Calculations on Ba₂Au (space group C2/m) with r²SCAN+rVV10 yield a cohesive energy of 3.27 eV per atom and a mass density of 6.02 g/cc.
With AFQMC, we obtain for CsRbSiH₆ (space group F4̄3m) a cohesive energy of 2.531 eV per atom.
With r²SCAN+rVV10, we obtain for Li₄Sc₃NpTe₈ (space group R3̄m) a cohesive energy of 4.10 eV per atom, a mass density of 5.50 g/cc and a DFT+SOC formation energy of -1.323 eV per atom.
Calculations on Na₂PaNpN₄ (space group P2/m) with r2SCAN meta-GGA yield a cohesive energy of 5.27 eV per atom, a mass density of 7.76 g/cc and a DFT+SOC formation energy of -1.282 eV per atom.